At the DFT-HSE06 level, nitrogen at the oxygen position (site 4 of 7) in Mg$_4$Zn$_3$O$_7$ (space group No. 44) (2.86% N) shows a theoretical width of the largest electronic gap close to E$_F$ of 2.049 eV, a theoretical energy gap between occupied and unoccupied states of 1.879 eV, a total spin magnetic moment of the cell of 1 μB and a maximum local spin moment of 0.550 μB.
According to HSE12, the (11-20) surface plane of CsRbPtC$_2$ (space group No. 156) (11.0 Å film) has an E$_{vac}$ − E$_{VBM}$ of 2.47 eV.
At the DFT-r2SCAN level, the (001) surface of stannite Cu2MnSnSe4 (space group I-42m) (ending in half a plane of Cu over 2 Se, pattern: 1 of 2 that end so) shows a mean tensile surface stress (τ$_{11}$ + τ$_{22}$)/2 of 0.1 N/m.
According to DFT-r2SCAN, TaAlGe (space group No. 43) has a theoretical band gap E$_g$ of 0.00 eV.
At the DFT-r2SCAN level, the (10-11) surface plane of Ti$_4$PN$_3$ (space group No. 194) shows a surface energy σ of 1.90 J m⁻².
According to DFT-r2SCAN, Zr$_2$AgAl (space group No. 139) has a PDOS(E$_F$) of zirconium 4d orbitals per eV per atom of Zr of 1.23, a PDOS(E$_F$) of silver 4d orbitals per eV per atom of Ag of 0.087 and a PDOS(E$_F$) of aluminum 3p orbitals per eV per atom of Al of 0.29.
According to DFT-r2SCAN, NaIrAs (space group No. 129) has a PDOS(E$_F$) of iridium 5d orbitals per eV per atom of Ir of 0.72, a PDOS(E$_F$) of arsenic 4s orbitals per eV per atom of As of 0.090 and a PDOS(E$_F$) of arsenic 4p orbitals per eV per atom of As of 0.60.
According to DFT-r2SCAN, Mg$_3$CuAu$_4$ (space group No. 123) has a PDOS(E$_F$) of copper 3d orbitals per eV per atom of Cu of 0.087 and a PDOS(E$_F$) of gold 5d orbitals per eV per atom of Au of 0.051.
According to r2SCAN+rVV10, C$_5$H$_8$BrCuF$_2$NO$_2$ (space group No. 11) has an enthalpy of formation of -0.59 eV per atom.
At the r2SCAN+U level, RaMn(CO$_3$)F$_2$ (space group No. 176) shows a V$_{zz}$ at the C nucleus of 3.09 ×10²¹ V/m², a quadrupole asymmetry parameter for carbon of 0.00, a V$_{zz}$ at the O nucleus of 11.3 ×10²¹ V/m², a quadrupole asymmetry parameter for oxygen of 0.73, a magnitude of e²qQ/h at the O site of 7.01 MHz and a highest nuclear quadrupole resonance frequency of oxygen of 1.94 MHz.
According to RPBE, Y-124 (Ba$_2$YCu$_4$O$_8$) has an enthalpy of formation of -1.52 eV per atom.
At the DFT-PBEsol level, MnRh$_4$ (space group No. 87) shows a resistivity ρ$_a$ at room temperature of 23 μΩ·cm and a ρ (I ∥ c) at room temperature of 25 μΩ·cm.